RhPd5Pt6 [Immm]
functional: r2SCAN
unit cell volume (Z = 2): 361.0 Å³
volume per atom: 15.04 Å³

HgCl2 [P-3m1]
functional: rev-vdW-DF2
unit cell volume (3 atoms): 77.28 Å³

ScZrSi [P4/nmm]
functional: PBEsol
unit cell volume (6 atoms): 118.8 Å³

MgCd3Se2TeS [Pm]
functional: MACE-MPA-0+D3(BJ) (machine-learned potential)
unit cell volume: 230.8 Å³
number of formula units Z: 1

Mn3Fe4 [I4mm]
functional: MEAM (force field)
unit cell volume: 168.8 Å³
number of formula units Z: 2
volume per atom: 12.06 Å³

Cu2Ge [Fm-3m]
functional: HSE06
unit cell volume (Z = 4): 183.2 Å³

NaBa2AgBr6 [R3]
functional: PBEsol
unit cell volume (hexagonal axes, Z = 3): 1004 Å³

BaBi2O4 [C2/m]
functional: r²SCAN+D3(BJ)
unit cell volume (28 atoms): 535.2 Å³
volume per atom: 19.11 Å³

C4H20B4Cl2N2O6 [P-1]
functional: HSE06+D3
unit cell volume (Z = 1): 358.5 Å³
volume per atom: 9.433 Å³

Pt6Cu5B [Immm]
functional: r2SCAN
unit cell volume: 312.7 Å³
number of formula units Z: 2
volume per atom: 13.03 Å³

Ag2Te2Se [C2/m]
functional: PBEsol
unit cell volume: 252.1 Å³
number of formula units Z: 2

CsRbNiC2 [P-6m2]
functional: PBEsol
unit cell volume (5 atoms): 123.2 Å³

Fe2O3(OH) [C2/m]
functional: r²SCAN+U
unit cell volume: 253.1 Å³
number of formula units Z: 4
volume per atom: 9.040 Å³

CaAgLaGa [F-43m]
functional: vdW-DF-C09
unit cell volume: 398.3 Å³
number of atoms in the cell: 16

Mg2GeSiO6 [Cc]
functional: PBE
unit cell volume: 469.3 Å³
number of atoms in the cell: 40

C20H8S2 [P21/c]
functional: r²SCAN+D3(BJ)
unit cell volume (Z = 2): 629.5 Å³

rutile GeO2 [P42/mnm]
functional: LDA
unit cell volume: 55.11 Å³
number of atoms in the cell: 6

VCo8 [I4/mmm]
functional: MEAM (force field)
unit cell volume: 199.6 Å³
number of formula units Z: 2

Cs2MgZnAg2Se4 [C222]
functional: vdW-DF-cx
unit cell volume: 570.7 Å³
number of atoms in the cell: 20
volume per atom: 28.54 Å³

MoNb2N3 [P-3m1]
functional: PBEsol
unit cell volume (Z = 1): 61.50 Å³
volume per atom: 10.25 Å³

ZrAlN2 [I41/amd]
functional: PBEsol
unit cell volume (16 atoms): 165.9 Å³

Cs2SnCl5Br [I4mm]
functional: r2SCAN
unit cell volume (Z = 2): 589.6 Å³
volume per atom: 32.76 Å³

Mg4ZrAg5 [P4/mmm]
functional: PBEsol
unit cell volume: 179.9 Å³
number of atoms in the cell: 10

CuScSiTe4 [I-4]
functional: r2SCAN
unit cell volume: 454.5 Å³
number of formula units Z: 2